{"compound": "Ga4AlNSb4", "space_group": "R3m", "method": "HISS", "volume of the conventional unit cell (hexagonal axes, Z = 3) [Å³]": 751.0}
{"compound": "YMgGe", "space_group": "P63/mmc", "method": "r2SCAN meta-GGA", "unit-cell volume (Z = 2) [Å³]": 129.3}
{"compound": "Ba2LaIn2Sb4", "space_group": "C2/m", "method": "r2SCAN+rVV10", "unit cell volume (18 atoms) [Å³]": 625.9, "volume per atom [Å³]": 34.77}
{"compound": "MnNiCuAl", "space_group": "F-43m", "method": "r2SCAN meta-GGA", "cell volume V [Å³]": 198.2, "number of atoms in the cell": 16}
{"compound": "NbVPd6", "space_group": "P4/mmm", "method": "r2SCAN meta-GGA", "unit cell volume [Å³]": 120.6, "number of formula units Z": 1, "volume per atom [Å³]": 15.08}
{"compound": "RhPd3", "space_group": "Pm-3m", "method": "r2SCAN meta-GGA", "cell volume (4 atoms) [Å³]": 59.08}
{"compound": "Ir3O5", "space_group": "P21/c", "method": "r2SCAN meta-GGA", "cell volume V [Å³]": 699.5, "number of atoms in the cell": 64}
{"compound": "Li2NiO2", "space_group": "Cmc21", "method": "r2SCAN+U", "unit cell volume [Å³]": 338.8, "number of atoms in the cell": 40}
{"compound": "ZnGeSiO5", "space_group": "P1", "method": "r2SCAN meta-GGA", "volume of the conventional unit cell (Z = 10) [Å³]": 913.6}
{"compound": "In3GaAs3Sb", "space_group": "Cm", "method": "DFT (PBEsol)", "unit cell volume [Å³]": 453.5, "number of formula units Z": 2, "volume per atom [Å³]": 28.35}
{"compound": "YHfIn2", "space_group": "P4/mmm", "method": "MS-B86bl", "conventional cell volume [Å³]": 95.76, "number of atoms in the cell": 4}
{"compound": "LiTiZnGa", "space_group": "Pmmm", "method": "vdW-DF-cx", "cell volume (Z = 1) [Å³]": 59.72}
{"compound": "NiAu14In", "space_group": "Amm2", "method": "r2SCAN meta-GGA", "unit cell volume (32 atoms) [Å³]": 554.2}
{"compound": "C8H5F6NO4S2", "space_group": "Fdd2", "method": "r2SCAN+rVV10", "volume of the conventional unit cell [Å³]": 2404, "number of formula units Z": 8}
{"compound": "Sc6AsPS4", "space_group": "C2/m", "method": "r2SCAN+SOC", "volume of the conventional unit cell (Z = 2) [Å³]": 440.6, "volume per atom [Å³]": 18.36}
{"compound": "AuSi", "space_group": "Pnma", "method": "r2SCAN meta-GGA", "unit cell volume [Å³]": 150.7, "number of atoms in the cell": 8}